DFT results

compound	space group	theory	Sommerfeld coefficient γ in r2SCAN [mJ/(mol K²)]
LiBe2P2	P-3m1	r2SCAN with the coupling to phonons	6.09
Zr4Ni3CuPb4	P-43m	r2SCAN with the coupling to phonons	10.75
Hf3Rh3Ge2Si	P-62m	r2SCAN with the coupling to phonons	22.46
Pd2AgH2	P-3m1	r2SCAN with the coupling to phonons	4.03
C15 LuRh2	Fd-3m	r2SCAN with the coupling to phonons	4.63
Cs4Au7Sn2	R-3m	r2SCAN with the coupling to phonons	10.49
Li2Ti4N5	P-3m1	r2SCAN with the coupling to phonons	15.10